Computed values

Q: What does r²SCAN+rVV10 give for Mg<sub>2</sub>Si<sub>2</sub>As<sub>3</sub>P (space group C2, no. 5)?
A: The cell volume is 360.6 Å³ and the number of formula units Z is 2.